{"formula": "Sc4PdHg", "sg": "#123", "xc": "SevenNet-l3i5 (machine-learned potential)", "unit cell volume (Z = 1) [Å³]": 127.9}